vdW-DF3-opt2 predicts that orthorhombic SrAsF (Cmcm) has a volume of the unit cell (Z = 4) of 247.9 Å³.

r²SCAN predicts that RuRh2In (Fm-3m) has a unit cell volume of 252.1 Å³ and a number of formula units Z of 4.

r2SCAN+U gives Mn2O3(OH) (Ima2) a unit-cell volume of 287.0 Å³ and a number of atoms in the cell of 28.

HSEsol gives trigonal Hf2C (P-3m1) a unit cell volume (Z = 1) of 48.62 Å³.

r²SCAN predicts that tetragonal Hg5S4Te (I-4m2) has a unit cell volume of 558.1 Å³ and a number of formula units Z of 2.

HSE06+D3 predicts that triclinic (HF)3(NF3) (P1) has a unit-cell volume of 142.1 Å³, a number of atoms in the cell of 10 and a volume per atom of 14.21 Å³.

WC predicts that rhombohedral ordered Ca0.5Sr0.5Se0.5Te0.5 (R3m) has a unit-cell volume (hexagonal axes) of 367.2 Å³, a number of atoms in the cell of 12 and a volume per atom of 30.60 Å³.

r²SCAN predicts that MgMo6S8 (R-3) has a unit cell volume (hexagonal axes) of 820.4 Å³ and a number of formula units Z of 3.

MS0 gives trigonal Sr2Au (P-3m1) a cell volume V of 129.0 Å³ and a number of atoms in the cell of 3.

revTPSS gives hexagonal YZnGe (P63/mmc) a unit-cell volume (Z = 4) of 235.1 Å³.

r2SCAN+rVV10 predicts that tetragonal ordered Ba0.75Sr0.25TiO3 (I4mm) has a volume of the conventional unit cell (40 atoms) of 502.0 Å³.

r²SCAN gives rhombohedral MgHgSe2 (R-3m) a cell volume V (hexagonal axes) of 337.8 Å³ and a number of formula units Z of 3.

r2SCAN+rVV10 predicts that monoclinic NaLiTeO4 (P2/m) has a volume of the unit cell of 86.80 Å³ and a number of formula units Z of 1.

r²SCAN predicts that MoRe3C2 (P-6m2) has a unit cell volume (6 atoms) of 70.38 Å³.

GGA-PBEsol gives PbCd5S6 (R3) a conventional cell volume (hexagonal axes, 36 atoms) of 936.6 Å³.

r²SCAN gives hexagonal WAl3 (P63/mmc) a cell volume V (8 atoms) of 119.8 Å³.